crystal	symmetry	case	functional	result
MgAl2SiN4	I-42m	C on N's site	DD-RSH-CAM	trap level Et − Ev (0/-) 3.05 eV; trap depth Ec − Et (0/-) 2.45 eV
Y4Al2O9	P21/c	Zr on Y's site, site 4e at 0.28 0.09 0.81	DD-RSH-CAM	trap level Et − Ev (+/0) 6.54 eV; trap depth Ec − Et (+/0) 1.21 eV; trap level Et − Ev (0/-) 6.69 eV; trap depth Ec − Et (0/-) 1.06 eV